{"formula": "Bi2MnTe4", "sg": "#166", "xc": "r2SCAN+rVV10", "a-axis CTE at 300 K [ppm/K]": 14.3, "linear thermal expansion coefficient αb at 300 K [ppm/K]": 14.3, "αc(300 K) [ppm/K]": 15.9}
{"formula": "delafossite AgO2Rh", "sg": "#166", "xc": "DFT-r2SCAN", "a-axis CTE at 300 K [ppm/K]": 6.7, "linear thermal expansion coefficient αb at 300 K [ppm/K]": 6.7, "αc(300 K) [ppm/K]": 5.3}